MVS run on AgScSe2 in P3m1 finished: electron band mass = 0.94 m0
r²SCAN+rVV10 run on HgGa2Al2 in R-3m finished: plasma frequency along the a axis = 9.35 eV, ħω_p,b = 9.35 eV, intraband plasma frequency for c-axis polarisation = 7.41 eV, max. eigenvalue of the ωp tensor = 9.35 eV
DFT (r2SCAN) run on SrCu(SO4)2 in P-1 finished: elastic constant C11 = 165 GPa, elastic constant C12 = 45.9 GPa, elastic constant C13 = 45.7 GPa, elastic constant C22 = 101 GPa, elastic constant C23 = 37.9 GPa, elastic constant C33 = 78.9 GPa
hybrid DFT (HSE06) run on Ag2NiF4 in Pbam finished: calculated band gap = 2.69 eV